First-principles data

| crystal | symmetry | functional | fractional change in magnetic moment per fractional change in volume | bulk modulus [GPa] |
|---|---|---|---|---|
| MnRb4S4 | No. 137 | r2SCAN+rVV10 | 0.22 | 22.7 |
| PtCo2 | No. 71 | DFT-r2SCAN | 0.46 | 198 |
| Cr2Se3 | No. 12 | DFT-r2SCAN | 0.46 | 71.5 |
| TiFeSr2O6 | No. 123 | r2SCAN+U | 0.33 | 175 |